AgNCO (Cmcm) by HSE06+D3(BJ) => lowest ω_opt(Γ) (< 0 if imaginary) 17.48 cm-1
CaMgBiI (R-3m) by HSE06+D3 => lowest ω_opt(Γ) (< 0 if imaginary) 31.11 cm-1
SrMgO4 (C2) by PET-MAD-S 1.6 (machine-learned potential) => lowest ω_opt(Γ) (< 0 if imaginary) 148.3 cm-1, average κ_L at 300 K 3.683 W/(m·K), isotropic average of the lattice thermal conductivity tensor at 300 K in the absence of isotopic disorder 3.691 W/(m·K)
ZrTiZn (I4mm) by r2SCAN => lowest ω_opt(Γ) (< 0 if imaginary) 161.5 cm-1
Ga4PAsSb2 (R3m), P = 3 GPa by PBEsol => lowest ω_opt(Γ) (< 0 if imaginary) 36.39 cm-1
CsMgBiBr6 (P312) by AM05 (remark: doubtful: it relaxed to a cell whose proportions differ from the given one's by over 8%) => lowest ω_opt(Γ) (< 0 if imaginary) 12.22 cm-1
Fe2Cr3O12 (P21/c), on the lattice of Fe2Se3O12 by CHGNet 0.3.0 (machine-learned potential) => lowest ω_opt(Γ) (< 0 if imaginary) 31.75 cm-1
BaO4 (P2/m) by LDA => lowest ω_opt(Γ) (< 0 if imaginary) -50.01 cm-1
MgRuGa (Pmmm) by HSE06 => lowest ω_opt(Γ) (< 0 if imaginary) 153.7 cm-1
Cd3Zn2STe4 (Cm), -3.6% biaxial strain in the (010) plane, other dimensions held by PET-MAD-S 1.6 (machine-learned potential) => lowest ω_opt(Γ) (< 0 if imaginary) 24.02 cm-1
wurtzite cadmium(II) sulfide (P6_3mc), uniaxial [1-100] strain of -1.5% by PBEsol => lowest ω_opt(Γ) (< 0 if imaginary) 40.96 cm-1
RbBe4As3 (P4/mmm) by PET-MAD-S 1.6 (machine-learned potential) => lowest ω_opt(Γ) (< 0 if imaginary) 69.94 cm-1, average κ_L at 300 K 5.196 W/(m·K), phonon thermal conductivity κ_ph in the plane normal to c at 300 K 6.949 W/(m·K), lattice thermal conductivity parallel to c (300 K) 1.690 W/(m·K), isotropic average of the lattice thermal conductivity tensor at 300 K in the absence of isotopic disorder 5.211 W/(m·K)
TlCdRhI6 (P312) by HSE06 => lowest ω_opt(Γ) (< 0 if imaginary) 14.46 cm-1
SrAlPt2Sn (I-4m2) by PET-MAD-S 1.6 (machine-learned potential) => lowest ω_opt(Γ) (< 0 if imaginary) 84.91 cm-1
Hf2TiMnAl3 (P6mm), +1% uniaxial strain along [11-20] by MACE-MPA-0 (machine-learned potential) => lowest ω_opt(Γ) (< 0 if imaginary) 99.24 cm-1
NaAuCdSiS2Se2 (P1) by PET-MAD-S 1.6 (machine-learned potential) => lowest ω_opt(Γ) (< 0 if imaginary) 45.88 cm-1
CsSbCl6 (R-3), +2.4% biaxial strain in the (0001) plane by PBEsol => lowest ω_opt(Γ) (< 0 if imaginary) 27.18 cm-1, average high-frequency dielectric constant 3.010, n_∞ (orientational average) 1.735, birefringence n_∥ − n_⊥ relative to the optic axis 0.050
BeCd2Zn2Te5 (R3m) by PET-OMat-S (machine-learned potential) => lowest ω_opt(Γ) (< 0 if imaginary) 24.35 cm-1
Zr2CSb (P63/mmc) by PBEsol => lowest ω_opt(Γ) (< 0 if imaginary) 79.72 cm-1
Cu2ZnCl4 (P-42m) by HSE06 => lowest ω_opt(Γ) (< 0 if imaginary) 48.60 cm-1
CaGeN (P4/nmm), uniaxial [001] strain of +3%, laterally clamped by MACE-MPA-0 (machine-learned potential) => lowest ω_opt(Γ) (< 0 if imaginary) 109.5 cm-1
In3GaSbAs3 (Amm2), (100) biaxial strain, ε = +3.6% by SG4 => lowest ω_opt(Γ) (< 0 if imaginary) 41.64 cm-1
POFCl2 (P2_1/c), P = 8 GPa by r2SCAN+D3(BJ) => lowest ω_opt(Γ) (< 0 if imaginary) 78.24 cm-1
SnSi3 (P-3m1), uniaxial [0001] strain of +3% by PBEsol => lowest ω_opt(Γ) (< 0 if imaginary) 47.82 cm-1, average κ_L at 300 K 39.26 W/(m·K), phonon thermal conductivity κ_ph in the plane normal to c at 300 K 45.91 W/(m·K), lattice thermal conductivity parallel to c (300 K) 25.94 W/(m·K), isotropic average of the lattice thermal conductivity tensor at 300 K in the absence of isotopic disorder 43.98 W/(m·K)
L12 Pt3Al, (110) biaxial strain, ε = +1.6% by HSE06 => lowest ω_opt(Γ) (< 0 if imaginary) 89.71 cm-1
CoAlSi (P21/m), at 3 GPa by r2SCAN => lowest ω_opt(Γ) (< 0 if imaginary) 195.1 cm-1
KNaCdSnS4 (I-4) by PET-OMAD-S (machine-learned potential) => lowest ω_opt(Γ) (< 0 if imaginary) 55.61 cm-1
LaHgS2 (Pmma) by MACE-MPA-0 (machine-learned potential) => lowest ω_opt(Γ) (< 0 if imaginary) -114.3 cm-1
HfGeO4 (I41/a) by PBEsol => lowest ω_opt(Γ) (< 0 if imaginary) 139.9 cm-1, average κ_L at 300 K 11.09 W/(m·K), phonon thermal conductivity κ_ph in the plane normal to c at 300 K 12.16 W/(m·K), lattice thermal conductivity parallel to c (300 K) 8.933 W/(m·K), isotropic average of the lattice thermal conductivity tensor at 300 K in the absence of isotopic disorder 11.19 W/(m·K)
PbSc2RuO6 (R3), +2% biaxial strain parallel to (0001), zero out-of-plane strain by SevenNet-l3i5 (machine-learned potential) => lowest ω_opt(Γ) (< 0 if imaginary) 76.07 cm-1
Ti2Se (P6_3/mmc) by HSE06 => lowest ω_opt(Γ) (< 0 if imaginary) 106.0 cm-1
ZrIrZnIn (F-43m), uniaxial [110] strain of +2% by HSE06 => lowest ω_opt(Γ) (< 0 if imaginary) 97.38 cm-1